Simulation summary

## cubic Mg2NiAu (Fm-3m)
PET-OMAD-S (machine-learned potential) results
lowest optical phonon at the zone centre (negative if imaginary): 94.38 cm⁻¹
mean linear thermal expansion coefficient at 300 K: 19.41 10⁻⁶/K
mean Grüneisen parameter at 300 K: 2.154
heat capacity at constant pressure at 300 K: 96.20 J/(mol K)
entropy at 298.15 K: 140.36 J/(mol K)

## monoclinic scandium(III) telluride (Sc2Te3) (C2/m)
r²SCAN+rVV10 results
isochoric heat capacity (50 K): 50.5 J/(mol K)
isochoric heat capacity (100 K): 91.0 J/(mol K)
isochoric heat capacity (200 K): 114.0 J/(mol K)
isochoric heat capacity (298 K): 119.5 J/(mol K)
isochoric heat capacity (600 K): 123.5 J/(mol K)
isochoric heat capacity (1000 K): 124.5 J/(mol K)

## CsAuTl (P21/c)
r2SCAN results
energy above hull: 42 meV/atom
cohesive energy: 2.31 eV/atom
states at Fermi level: 0.49 per eV per atom
unenhanced Sommerfeld coefficient: 3.48 mJ/(mol K²)
density: 7.86 g/cm³
formation energy with spin-orbit coupling: -0.236 eV/atom

## TaNi (P4/nmm), +0.75% biaxial strain in the (001) plane
PBEsol+DMFT results
electronic heat capacity coefficient γ: 2.864 mJ/(mol K²)

## tetragonal BaAgAu2Zn (I-4m2)
r2SCAN results
energy above hull: 69 meV/atom
cohesive energy: 3.10 eV/atom
states at Fermi level: 0.46 per eV per atom
unenhanced Sommerfeld coefficient: 5.40 mJ/(mol K²)
density: 9.86 g/cm³
formation energy with spin-orbit coupling: -0.458 eV/atom

## BaSr4Zn (P4/mmm)
r2SCAN results
energy above hull: 23 meV/atom
cohesive energy: 1.83 eV/atom
states at Fermi level: 0.67 per eV per atom
unenhanced Sommerfeld coefficient: 9.48 mJ/(mol K²)
density: 3.18 g/cm³

## Co3Ag4Cu (P2/m), +1.5% biaxial strain in the (001) plane
PBEsol+DMFT results
electronic heat capacity coefficient γ: 164.56 mJ/(mol K²)

## amorphous Ge31Se57S12
r²SCAN+rVV10 results
remark: a learned potential made the glass
vibrational entropy at 300 K: 4.57 k_B per atom
zero-point energy: 31.3 meV/atom

## Ta3TiC2 (Pm)
PBEsol+DMFT results
electronic heat capacity coefficient γ: 10.434 mJ/(mol K²)

## orthorhombic SrPbGeO4 (P2_12_12_1)
r2SCAN results
vibrational entropy (50 K): 21.7 J/(mol K)
vibrational entropy (100 K): 60.9 J/(mol K)
vibrational entropy (200 K): 130.2 J/(mol K)
vibrational entropy (298 K): 182.0 J/(mol K)
vibrational entropy (600 K): 289.8 J/(mol K)
vibrational entropy (1000 K): 375.2 J/(mol K)

## Sc6Co4NiPd (I4/mmm)
PBEsol+DMFT results
electronic heat capacity coefficient γ: 38.22 mJ/(mol K²)

## La2Pd4SnSb3 (P-4m2)
r2SCAN results
energy above hull: 6 meV/atom
cohesive energy: 4.47 eV/atom
states at Fermi level: 0.45 per eV per atom
unenhanced Sommerfeld coefficient: 10.6 mJ/(mol K²)
density: 8.64 g/cm³
formation energy with spin-orbit coupling: -0.948 eV/atom